With r²SCAN+rVV10, we obtain for AgLaSeSrTe2 [Cmcm] (at 300 kelvin) a frequency below which heat is carried (50%) of 33 cm-1 and a frequency below which heat is carried (90%) of 94 cm-1.
With r²SCAN+rVV10, we obtain for Au2STe [Cm] (at 600 kelvin) a frequency below which heat is carried (50%) of 34 cm-1 and a frequency below which heat is carried (90%) of 80 cm-1.
Calculations on In4SSe3 [P63mc] (at 600 kelvin) with r²SCAN+rVV10 yield a frequency below which heat is carried (50%) of 43 cm-1 and a frequency below which heat is carried (90%) of 78 cm-1.
With r²SCAN+U, we obtain for copper nickel oxide (CuNi3O4) [Cmmm] (at 600 kelvin) a frequency below which heat is carried (50%) of 79 cm-1 and a frequency below which heat is carried (90%) of 234 cm-1.
Calculations on CuCrHfS4 [Cm] (at 300 K) with r2SCAN meta-GGA yield a frequency below which heat is carried (50%) of 35 cm-1 and a frequency below which heat is carried (90%) of 115 cm-1.
With r²SCAN+U, we obtain for Ba4Mn3ScO12 [R-3m] (at 600 K) a frequency below which heat is carried (50%) of 57 cm-1 and a frequency below which heat is carried (90%) of 220 cm-1.
Calculations on Mn5Si3-type Si3Zr5 [P63/mcm] (at 300 kelvin) with r2SCAN meta-GGA yield a frequency below which heat is carried (50%) of 71 cm-1 and a frequency below which heat is carried (90%) of 197 cm-1.
Calculations on mercury cadmium telluride (HgCd7Te8) [F-43m] (at 300 kelvin) with r²SCAN+rVV10 yield a frequency below which heat is carried (50%) of 27 cm-1 and a frequency below which heat is carried (90%) of 63 cm-1.
With r²SCAN+U, we obtain for calcium manganese tantalum oxide (Ca2MnTaO6) [P21/m] (at 300 kelvin) a frequency below which heat is carried (50%) of 75 cm-1 and a frequency below which heat is carried (90%) of 286 cm-1.
Calculations on pyrochlore lanthanum stannate (at 300 kelvin) with r2SCAN meta-GGA yield a frequency below which heat is carried (50%) of 51 cm-1 and a frequency below which heat is carried (90%) of 165 cm-1.
Calculations on sodium calcium ruthenium oxide (NaCa3RuO6) [R-3c] (at 300 kelvin) with r2SCAN meta-GGA yield a frequency below which heat is carried (50%) of 79 cm-1 and a frequency below which heat is carried (90%) of 220 cm-1.
With r2SCAN meta-GGA, we obtain for CuO24P6Sb3 [R3] (at 600 kelvin) a frequency below which heat is carried (50%) of 59 cm-1 and a frequency below which heat is carried (90%) of 267 cm-1.
With r²SCAN+U, we obtain for manganese chromium oxide (Mn3CrO6) [R-3] (at 600 kelvin) a frequency below which heat is carried (50%) of 70 cm-1 and a frequency below which heat is carried (90%) of 228 cm-1.
Calculations on Nd2TeS2 [P-3m1] (at 300 K) with r²SCAN+rVV10 yield a frequency below which heat is carried (50%) of 52 cm-1 and a frequency below which heat is carried (90%) of 100 cm-1.
With r²SCAN+rVV10, we obtain for FeOCl-type zirconium nitride bromide (at 600 kelvin) a frequency below which heat is carried (50%) of 114 cm-1 and a frequency below which heat is carried (90%) of 534 cm-1.
Calculations on strontium sulfate (SrSO4) [P6422] (at 600 kelvin) with r2SCAN meta-GGA yield a frequency below which heat is carried (50%) of 48 cm-1.
With r2SCAN meta-GGA, we obtain for lutetium yttrium oxide (Lu5Y3O12) [I212121] (at 600 kelvin) a frequency below which heat is carried (50%) of 50 cm-1 and a frequency below which heat is carried (90%) of 94 cm-1.
Calculations on bismuth iridium selenide (BiIrSe) [P213] (at 600 kelvin) with r2SCAN meta-GGA yield a frequency below which heat is carried (50%) of 50 cm-1 and a frequency below which heat is carried (90%) of 84 cm-1.
With r2SCAN meta-GGA, we obtain for CdSSe4Zn4 [Imm2] (at 300 kelvin) a frequency below which heat is carried (50%) of 36 cm-1 and a frequency below which heat is carried (90%) of 89 cm-1.
With r2SCAN meta-GGA, we obtain for BeO [P42/mnm] (at 600 K) a frequency below which heat is carried (50%) of 280 cm-1 and a frequency below which heat is carried (90%) of 502 cm-1.
Calculations on lithium hexafluorogermanate (Li2GeF6) [P321] (at 300 kelvin) with r2SCAN meta-GGA yield a frequency below which heat is carried (50%) of 57 cm-1 and a frequency below which heat is carried (90%) of 111 cm-1.
With r2SCAN meta-GGA, we obtain for B2Mg3O8Pt [C2/m] (at 300 kelvin) a frequency below which heat is carried (50%) of 113 cm-1 and a frequency below which heat is carried (90%) of 245 cm-1.
With r²SCAN+rVV10, we obtain for cesium lithium vanadium sulfide (Cs2LiVS4) [Fddd] (at 300 kelvin) a frequency below which heat is carried (50%) of 34 cm-1 and a frequency below which heat is carried (90%) of 210 cm-1.
With r²SCAN+U, we obtain for BaCo2O7Si2 [C2/c] (at 300 kelvin) a frequency below which heat is carried (50%) of 39 cm-1 and a frequency below which heat is carried (90%) of 131 cm-1.
With r2SCAN meta-GGA, we obtain for Al2FeSSe3 [P1] (at 300 kelvin) a frequency below which heat is carried (50%) of 41 cm-1 and a frequency below which heat is carried (90%) of 87 cm-1.
With r2SCAN meta-GGA, we obtain for Ba7Ti2Ta4O21 [R-3m] (at 600 K) a frequency below which heat is carried (50%) of 54 cm-1 and a frequency below which heat is carried (90%) of 319 cm-1.
With r2SCAN meta-GGA, we obtain for stannite Cu2HgSe4Sn [I-42m] (at 300 kelvin) a frequency below which heat is carried (50%) of 20 cm-1 and a frequency below which heat is carried (90%) of 83 cm-1.
Calculations on calcium manganese arsenide (CaMn2As2) [P-3m1] (at 300 kelvin) with r2SCAN meta-GGA yield a frequency below which heat is carried (50%) of 68 cm-1 and a frequency below which heat is carried (90%) of 143 cm-1.
Calculations on BaCrO7P2 [P-1] (at 600 kelvin) with r²SCAN+U yield a frequency below which heat is carried (50%) of 57 cm-1 and a frequency below which heat is carried (90%) of 559 cm-1.
Calculations on barium indium phosphide (BaIn2P2) [P63/mmc] (at 600 kelvin) with r²SCAN+rVV10 yield a frequency below which heat is carried (50%) of 47 cm-1 and a frequency below which heat is carried (90%) of 105 cm-1.
Calculations on copper zinc tin oxide (CuZnSnO4) [Imma] (at 600 kelvin) with r2SCAN meta-GGA yield a frequency below which heat is carried (50%) of 61 cm-1 and a frequency below which heat is carried (90%) of 167 cm-1.
With r2SCAN meta-GGA, we obtain for indium aluminum nitride (InAl2N3) [Cc] (at 300 kelvin) a frequency below which heat is carried (50%) of 76 cm-1 and a frequency below which heat is carried (90%) of 247 cm-1.